DFT results

Compound, Functional, Remark, CBO (second layer − the first layer) [eV]
"yttrium indium oxide/NaNb₀.₂₅Sb₀.₇₅O₃ heterostructure, pseudomorphic on SrTiO₃(001)", a dielectric-dependent hybrid with spin–orbit coupling, this method failed a lab check: barrier for electrons, -1.70